## AlTi3CN MAX phase in P-3m1
r2SCAN results
energy of formation: -1.19 eV per atom

## AuAlI4 in I-4
PBEsol results
energy of formation: -0.61 eV per atom

## ordered Cd0.8Zn0.2S in R3m
HSE06+D3 results
energy of formation: -0.77 eV per atom

## Sb2Ga2PAs3 in F-43m
PBEsol results
energy of formation: 0.18 eV per atom